Computed values

Within a dielectric-dependent hybrid + SOC, β-Al0.25In0.25Ga1.5O3/β-AlIn0.5Ga0.5O3 on β-Ga2O3(−201) (remark: this method failed a lab check: barrier for holes) is found to have a valence band discontinuity ΔEv (positive if higher in the first layer) of -0.111 eV.
dreyerite (BiVO4) (uniaxial ε_[001] = +2.25%, ε⊥ = 0) was studied in DFT (LDA), where its strain energy Es equals 6.028 meV atom⁻¹ and its uniaxial stress (tension positive) equals 6.287 GPa.
Within r2SCAN+rVV10, amorphous AsSe (atomic ratio As:Se = 43:57) (remark: a learned potential made the glass) is found to have a density of 4.436 g cm⁻³, a Young's modulus of 15.447 GPa, an average number of nearest neighbors per atom of 2.433, an avg. bond length of 2.430 Å and an E_form of -0.030 eV per atom.
TlYS2 [No. 166] was studied in r2SCAN + SOC, where its spin splitting of the valence band equals 0.00 meV, its valence-band spin-splitting coefficient α equals 0.00 eV Å, its CB spin splitting equals 0.00 meV and its spin-splitting coefficient αCB equals 0.00 eV Å.
Within DFT-r2SCAN, Mg4PdGa3 [No. 123] is found to have a spectral position of the reflectivity minimum of 460 nm and a reflectance R(λ_dip) of 66 %.
Within DFT-r2SCAN, Ba3FeTa2O9 [P-3m1] (+3% biaxial strain in the (0001) plane, other dimensions held) (remark: doubtful: the cells may be in different spin or electronic states, so their differences needn't come from the stated change) is found to have a d_min(Ta–first shell) of 1.940 Å.
C40 TaSi2 was studied in r2SCAN+SOC, where its DOS within ~0.4 eV of EF equals 0.285 states/eV per atom.
Within DFT-HSE06, Sn2GePb5 [No. 35] (+3% (001) biaxial strain) is found to have a calculated Eg of 0.00 eV.
Within DFT-r2SCAN, CsAcTa2O7 [P4/mmm] is found to have a ΔEf of -3.23 eV per atom.
Ba2CuAsP [No. 36] was studied in r2SCAN+rVV10, where its Ba 5d PDOS at EF (states/eV/Ba atom) equals 0.23, its Cu 3d PDOS at EF (states/eV/Cu atom) equals 0.38, its As 4s PDOS at EF (states/eV/As atom) equals 0.018, its As 4p PDOS at EF (states/eV/As atom) equals 0.90 and its P 3p PDOS at EF (states/eV/P atom) equals 0.66.
Within DFT-r2SCAN, Na3Ho3TeS8 [R-3m] (remark: 4f levels left out) is found to have a distance to the convex hull of 18 meV atom⁻¹, a density of 4.42 g cm⁻³ and a ΔEf with SOC of -1.697 eV per atom.
Zn2CoTeO6 [No. 15] (absolute temperature 300 K) was studied in r2SCAN+U, where its cubic anharmonicity of the forces at classical thermal amplitudes as a percentage of the harmonic term equals 15, its 100 × τ_4ph⁻¹/τ_total⁻¹ for heat-carrying modes equals 5 and its off-diagonal contribution to lattice thermal conductivity in percent equals 3.